Simulation summary

Crystal; Symmetry; Theory; Result
Sm2Zn(SO4)2(TeO3)2; P-1; r2SCAN; "S_vib at 50 K 40 J/(mol K); S_vib at 100 K 130 J/(mol K); S_vib at 200 K 300 J/(mol K); S_vib at 298 K 435 J/(mol K); S_vib at 600 K 731 J/(mol K); S_vib at 1000 K 979 J/(mol K)"
BaCaPtSi3; Fmmm; r2SCAN; "E_hull 62 meV per atom; cohesive energy 4.71 eV/atom; total density of states (TDOS) at EF 0.44 per eV per atom; unrenormalised electronic heat capacity coefficient 6.24 mJ/(mol K²); density 5.41 g/cm3; formation enthalpy with spin-orbit coupling -0.739 eV/atom"
Fe2RhPt5; Pbam; r2SCAN; "E_hull 1 meV per atom; cohesive energy 5.68 eV/atom; total density of states (TDOS) at EF 0.63 per eV per atom; unrenormalised electronic heat capacity coefficient 11.92 mJ/(mol K²); density 17.03 g/cm3; formation enthalpy with spin-orbit coupling -0.268 eV/atom"
kröhnkite-type Na2Cd(SeO4)2·2H2O; -; r2SCAN; "constant-volume heat capacity at 50 K 78 J/(mol K); constant-volume heat capacity at 100 K 158 J/(mol K); constant-volume heat capacity at 200 K 255 J/(mol K); constant-volume heat capacity at 298 K 310 J/(mol K); constant-volume heat capacity at 600 K 390 J/(mol K); constant-volume heat capacity at 1000 K 426 J/(mol K)"
pyrite-type MgTe2; -; r²SCAN+rVV10; "S_vib at 50 K 18.6 J/(mol K); S_vib at 100 K 48.3 J/(mol K); S_vib at 200 K 91.5 J/(mol K); S_vib at 298 K 119.4 J/(mol K); S_vib at 600 K 170.7 J/(mol K); S_vib at 1000 K 208.5 J/(mol K)"
Y5Cu4In; P4/mmm; r2SCAN; "E_hull 35 meV per atom; cohesive energy 4.15 eV/atom; total density of states (TDOS) at EF 0.64 per eV per atom; unrenormalised electronic heat capacity coefficient 15.0 mJ/(mol K²); density 6.16 g/cm3"
Fe4Ni7Zn; P-1; r2SCAN; "E_hull 70 meV per atom; cohesive energy 4.46 eV/atom; total density of states (TDOS) at EF 0.68 per eV per atom; unrenormalised electronic heat capacity coefficient 19.2 mJ/(mol K²); density 8.66 g/cm3"
Rb3Mn2Cl7; I4/mmm; r²SCAN+U+rVV10; "S_vib at 50 K 85 J/(mol K); S_vib at 100 K 214 J/(mol K); S_vib at 200 K 389 J/(mol K); S_vib at 298 K 503 J/(mol K); S_vib at 600 K 707 J/(mol K); S_vib at 1000 K 859 J/(mol K)"